DFT results

When rhombohedral TiSbP3O12 in R3c is calculated with r²SCAN, the hole mass (in the ab plane) is 2.0 m_e and the hole mass (along c) is 5.8 m_e.